DFT results

Compound; Symmetry; System; Theory; Remark; Activation barrier Ea for dissociating gaseous CO2 on the surface, calculated with the RPBE functional [eV]; Dissociation barrier of adsorbed CO2 (RPBE) [eV]; RPBE transition-state energy for CO2 dissociation [eV]
CaNiN; P42/mmc; (001) surface; RPBE; on (001), C next to N and Ni, O to Ca and Ni; 0.469; 1.34; 0.47